Computed values

Task: estimate the EAM (force field) result for CoCu4Al7 (Cmm2).
Answer: cell volume V 367.0 Å³, number of formula units Z 2 and volume per atom 15.29 Å³

Task: estimate the r²SCAN+rVV10 result for D022 NbNi3.
Answer: cell volume V 95.55 Å³ and number of formula units Z 2

Task: estimate the LDA result for Ge2PtS2Te (P3m1).
Answer: cell volume V 112.8 Å³, number of formula units Z 1 and volume per atom 18.80 Å³

Task: estimate the PBEsol result for Al10 Ni3 Pt1 Rh1 (Pm, monoclinic).
Answer: cell volume V (Z = 1) 236.2 Å³ and volume per atom 15.75 Å³

Q: What does PET-OMat-S (machine-learned potential) give for Si3 Sn1 (P-3m1, trigonal)?
A: The cell volume V is 191.4 Å³ and the number of formula units Z is 2.

Task: estimate the HSE06 result for Mg3 N4 W1 (Pmn2_1, orthorhombic).
Answer: cell volume V (16 atoms) 205.1 Å³

Q: What does r²SCAN+rVV10 give for Bi1 Te2 Tl1 (R-3m, rhombohedral)?
A: The cell volume V (hexagonal axes, 12 atoms) is 416.3 Å³.

Task: estimate the HSE06 result for F6 K2 S1 (Fm-3m, cubic).
Answer: cell volume V (Z = 4) 576.8 Å³

Task: estimate the vdW-DF2 result for Al1 B2 N3 (P3m1, trigonal).
Answer: cell volume V (Z = 1) 46.40 Å³

Q: What does MACE-MPA-0 (machine-learned potential) give for Cd1 Cu2 Sn1 Te4 (I-42m, tetragonal)?
A: The cell volume V is 499.8 Å³ and the number of formula units Z is 2.

Task: estimate the HSE06 result for Ga2 In1 N4 Sc1 (C2/m, monoclinic).
Answer: cell volume V 169.6 Å³, number of formula units Z 2 and volume per atom 10.60 Å³

Q: What does PET-MAD-S 1.6 (machine-learned potential) give for AlIn2F9 (P-3m1)?
A: The cell volume V is 185.7 Å³ and the number of formula units Z is 1.

Task: estimate the PBEsol result for zircon LuVO4.
Answer: cell volume V (Z = 4) 304.7 Å³ and volume per atom 12.70 Å³

Task: estimate the SevenNet-0 (machine-learned potential) result for B1 Na1 O2 (P2_1/c, monoclinic).
Answer: cell volume V (Z = 4) 216.9 Å³

Q: What does r2SCAN give for Co1 Fe1 Si1 Ti2 (R3m, rhombohedral)?
A: The cell volume V (hexagonal axes) is 378.6 Å³ and the number of atoms in the cell is 30.

Q: What does r2SCAN give for AgSO4·H2O (P-1, triclinic)?
A: The cell volume V (Z = 2) is 201.8 Å³.